Computed values

We ran PBEsol+DMFT on monoclinic Rh₂Co₃Ni in C2/m, no. 12 and found that its Sommerfeld coefficient is 81.24 mJ/(mol K²). We ran DFT-r2SCAN on amorphous Fe–Co–B (42 at.% Fe, 34 at.% Co and 24 at.% B) (remark: a learned potential made the glass) and found that its S_vib at T = 300 K is 2.87 k_B per atom and its zero-point energy (ZPE) is 51.5 meV/atom. We ran DFT-r2SCAN on orthorhombic ZrNi₂Ir in Pmmn, no. 59 and found that its energy above the ground-state hull is 39 meV/atom, its energy of cohesion is 6.05 eV atom⁻¹, its density of states at the Fermi level is 0.66 per eV per atom, its band value of the electronic specific heat coefficient is 6.24 mJ/(mol K²), its mass density is 11.89 g/cm³ and its formation energy E_f calculated with spin–orbit coupling (SOC) is -0.520 eV atom⁻¹. When tetragonal FeCo₈ in I4/mmm, no. 139 is calculated with PBEsol+DMFT, the Sommerfeld coefficient is 104.40 mJ/(mol K²). When rhombohedral NbAl₃ in R3̄m, no. 166 is calculated with PBEsol+DMFT, the Sommerfeld coefficient is 5.388 mJ/(mol K²). When Sc4Zr3O12 in P-1 is calculated with DFT-r2SCAN, the 50 K vibrational entropy is 15 J/(mol K), the 100 K vibrational entropy is 66 J/(mol K), the 200 K vibrational entropy is 205 J/(mol K), the 298 K vibrational entropy is 332 J/(mol K), the 600 K vibrational entropy is 618 J/(mol K) and the 1000 K vibrational entropy is 847 J/(mol K). We ran PBEsol+DMFT on tetragonal Hf₅Mn₄Ru in P4/mmm, no. 123 and found that its Sommerfeld coefficient is 41.12 mJ/(mol K²). We ran DFT-r2SCAN on the FeSn IMC and found that its ΔV/V on formation from the elements is -6.70 %, its energy of formation ΔEf is 1.186 kJ/mol, its decomposition energy (compound minus competing phases) is 1.18 kJ/mol, its E-modulus is 135 GPa, its modulus of hydrostatic compression is 94 GPa and its modulus of elasticity in shear is 54 GPa. We ran DFT-r2SCAN on rhombohedral YAl₃ in R3̄m, no. 166 and found that its directionally averaged linear coefficient of thermal expansion (CTE) at 300 K is 13.27 ppm/K, its heat-capacity-weighted average of the mode Grüneisen parameters at 300 K is 1.651, its isobaric heat capacity at 300 K is 93.48 J/(mol K) and its 298.15 K entropy is 106.28 J/(mol K). When hexagonal CaRhP in P6₃/mmc, no. 194 is calculated with PBEsol+DMFT, the Sommerfeld coefficient is 4.626 mJ/(mol K²). When hexagonal HfVN₂ in P6̄, no. 174 is calculated with PBEsol+DMFT, the Sommerfeld coefficient is 9.124 mJ/(mol K²). We ran r2SCAN+rVV10 on amorphous Al85W15 oxide (remark: a learned potential made the glass) and found that its S_vib at T = 300 K is 1.76 k_B per atom and its zero-point energy (ZPE) is 88.2 meV/atom.